Calculated properties

According to DFT-r2SCAN, the (310) surface of Sr2CuP2O8 (C2/m, no. 12) (terminated by 2 O over O) has an empty surface state depth below E_C of 0.71 eV and a direction-averaged surface stress (tensile positive) of 1.3 N/m.
At the DFT-r2SCAN level, the (110) surface of ZnSO4 (Pnma) (ending in O over O and O) shows an empty surface state depth below E_C of 0.47 eV and a direction-averaged surface stress (tensile positive) of 1.3 N/m.